crystal; space group; system; method; remark; result
AlHf₃N; #63; dilute O_N center; DFT (r2SCAN); with a chemical potential of -4.19 eV for the replaced atom; enthalpy of dissolution of the solute from its elemental form -5.51 eV
amorphous Co₇₃Hf₁₃Mo₈B₆ alloy (at.%); -; -; DFT (r2SCAN); a learned potential made the glass; mass density ρm 10.1 g/cm3